DFT results

MgCd4Se5 in I-4, No. 82, Fe_i defect by r2SCAN+rVV10, against HSE06's band edges -> energy separation between the deepest defect level and the nearest band edge 0.68 eV